{"compound": "PuPt₂GeH", "space_group": "Cmcm, No. 63", "method": "r²SCAN", "unit cell volume [Å³]": 318.8, "number of formula units Z": 4}
{"compound": "ordered Hf₀.₅Ti₀.₅In₀.₅Al₀.₅", "space_group": "I4/mmm, No. 139", "method": "HISS", "unit cell volume (16 atoms) [Å³]": 300.4}
{"compound": "CuScTi₁₀O₂₂", "space_group": "C2/m, No. 12", "method": "r2SCAN+U", "unit cell volume [Å³]": 1618, "number of atoms in the cell": 136, "volume per atom [Å³]": 11.90}
{"compound": "NdNi2Bi2", "space_group": "P4/nmm", "method": "r²SCAN", "unit cell volume [Å³]": 215.9, "number of formula units Z": 2}
{"compound": "cubic TaC", "method": "r²SCAN", "unit cell volume [Å³]": 88.94, "number of atoms in the cell": 8, "volume per atom [Å³]": 11.12}
{"compound": "Ti₃MoCo₂", "space_group": "P4/mmm, No. 123", "method": "EAM (force field)", "unit cell volume [Å³]": 90.70, "number of formula units Z": 1, "volume per atom [Å³]": 15.12}
{"compound": "Hf₆ZrMoN₄", "space_group": "Imm2, No. 44", "method": "GGA-PBE", "unit cell volume [Å³]": 362.9, "number of atoms in the cell": 24}
{"compound": "AcMgReO₆", "space_group": "P312, No. 149", "method": "r²SCAN", "unit cell volume (9 atoms) [Å³]": 125.2}
{"compound": "VFe", "space_group": "P4/mmm, No. 123", "method": "GGA-PBEsol", "unit cell volume (2 atoms) [Å³]": 23.46}
{"compound": "SbTe₂", "space_group": "P3̄m1, No. 164", "method": "vdW-DF-cx", "unit cell volume (3 atoms) [Å³]": 93.18}
{"compound": "Sc2InGaN4", "space_group": "Pmm2", "method": "GGA-PBEsol", "unit cell volume [Å³]": 89.28, "number of atoms in the cell": 8}
{"compound": "WNi₃In₂", "space_group": "P4/mmm, No. 123", "method": "DFT-LDA", "unit cell volume [Å³]": 82.72, "number of formula units Z": 1, "volume per atom [Å³]": 13.79}